Calculated properties

At the r2SCAN+rVV10 level, NbHf3Se8 [R-3m] shows a states at the Fermi level of 0.19 per eV per atom.
According to DFT-r2SCAN, Ti7Al6 [R-3m] has a field gradient Vzz (Al) of -2.05 ×10²¹ V/m², a field gradient's asymmetry (Al) of 0.09, a quadrupole coupling size (Al) of 7.26 MHz and a highest NQR line (Al) of 2.18 MHz.
At the PET-OMAD-S (machine-learned potential) level, RbNa2Sc3Se6 [Cm] shows a lowest optical phonon at the zone centre (negative if imaginary) of 78.56 cm⁻¹.
At the DFT-r2SCAN level, Al5Fe4W [P4/mmm] shows a permittivity at 633 nm (ε1) of -0.30 and a permittivity at 633 nm (ε2) of 22.
According to r2SCAN+rVV10, TlKCs2As2 [Ibam] has a quadrupole coupling size (As) of 162 MHz and a highest NQR line (As) of 80.9 MHz.
At the DFT-r2SCAN level, Mn2Al [I4/mmm] shows a reflectance (450 nm) of 46 %, a reflectance (550 nm) of 49 %, a reflectance (633 nm) of 52 % and a reflectance (650 nm) of 53 %.
According to DFT-r2SCAN, Y2Co4Ge3P [P4mm] has a plasma frequency of 3.57 eV, a rms Fermi velocity of 4.08 ×10⁵ m/s, a resistivity times mean free path of 17.0 ×10⁻¹⁶ Ω m², a lowest plasma frequency of 3.24 eV, a highest plasma frequency of 4.15 eV and a resistivity times mean free path along best axis of 13.7 ×10⁻¹⁶ Ω m².
According to PET-OMAD-S+D3(BJ) (machine-learned potential), GaAlMg2Te2Se3 [C2/m] has a shear modulus (Hill average) of 17.03 GPa, a Young's modulus (Hill average) of 45.34 GPa, a highest zone-centre vibration of the computed cell of 370.0 cm⁻¹, an energy of mixing from Mg2Ga2Te2Se3 and Mg2Al2Te2Se3 in the P-3m1 structure of -0.971 meV/atom and a Poisson's ratio (Hill average) of 0.331.
According to r2SCAN+U+rVV10, MoAs2O7 [P21/c] has an exfoliation energy of 19.9 meV/Å², an exfoliation energy of 43 meV/atom, a layer ionisation energy of 8.16 eV and a layer electron affinity of 4.75 eV.
At the DFT-r2SCAN level, a neutral Nb vacancy in C14 Laves phase NbFe2 [P63/mmc] (Nb-rich) shows a unrelaxed formation energy of 3.55 eV and a change of net moment of -3.9 μB.
According to r2SCAN + spin-orbit coupling, hole transport in germanium diarsenide [Pbam] (remark: The undoped crystal's own electrons and holes change the coefficient by 10 μV/K or more up to 10¹⁸ per cm³ at 900 K, and the second set's often at heavier doping and lower temperature too. Those values hang on the gap, and on giving electrons and holes the same relaxation time. r2SCAN usually makes a gap too narrow. HSE06 gives these bands a gap of 1.24 eV) has a Seebeck coefficient at 300 K (doping 1e+18 per cm³) of 499 μV/K, a Seebeck coefficient at 300 K (doping 1e+19 per cm³) of 309 μV/K, a Seebeck coefficient at 300 K (doping 1e+20 per cm³) of 155 μV/K and a Seebeck coefficient at 300 K (doping 1e+21 per cm³) of 26 μV/K.
According to DFT-r2SCAN, AlMg6S8 [Fm-3m] has a nearest neighbours (Al–S) of 2.44 Å and a nearest neighbours (Mg–S) of 2.58 Å.
According to DFT-r2SCAN, KCuUS4 [P-1] has an effective density of valence states at 300 K of 5.3e+20 per cm³, a distance to the next valence band of its spin of 0.00 eV and a distance to the valence top of the other spin of 0.01 eV.
According to PBE+D3, filled skutterudite Fe4CeP12 [Im-3] has a spin moment of Ce of 0.00 μB.
At the r2SCAN+rVV10 level, AlLaSiOx glass (Al:La:Si = 74:17:9) (remark: a learned potential made the glass) shows a density of 3.793 g/cm³, a Young's modulus of 124.987 GPa, a mean coordination of the cations of 4.939, a mean bond length of 1.974 Å and a formation energy of -3.309 eV/atom.
According to DFT-PBEsol, neutral V_Mn in manganese metagermanate [Cmcm] (30-atom simulation cell, with respect to the elemental phases) (remark: not the ground state; doubtful: two programs disagree under PBEsol) has a formation energy of 1.33 eV.